DFT results

- Rb<sub>4</sub>SrMn<sub>3</sub>F<sub>12</sub> in #229: r²SCAN+U energy above the ground-state hull 33 meV per atom, density 4.11 g/cm^3
- Zr<sub>4</sub>BiSbP<sub>2</sub> in #187: r²SCAN N_4d(E<sub>F</sub>) of Zr in states/(eV·Zr atom) 0.44, N_6s(E<sub>F</sub>) of Bi in states/(eV·Bi atom) 0.007, N_6p(E<sub>F</sub>) of Bi in states/(eV·Bi atom) 0.047, N_5s(E<sub>F</sub>) of Sb in states/(eV·Sb atom) 0.005, N_5p(E<sub>F</sub>) of Sb in states/(eV·Sb atom) 0.041, N_3p(E<sub>F</sub>) of P in states/(eV·P atom) 0.022
- YPt<sub>2</sub>CuGa in #119: r²SCAN Re(ε) at 633 nm -6.6, imaginary part of the dielectric function at 633 nm 13
- BAs, Ca migration by the interstitial mechanism, zinc-blende, charge +2: HSE06 (remark: this method missed its lab check) energy barrier for migration in three dimensions 2.40 eV